Simulation summary

compound; space group; functional; highest spin magnetic moment μ_spin in any atom-centred sphere with 4f moments left out [μ_B]
Ho2FeGa8; P4/mmm; r2SCAN meta-GGA; 2.02
Cs₂Er₂NpSe₆; #12; r²SCAN+rVV10; 3.05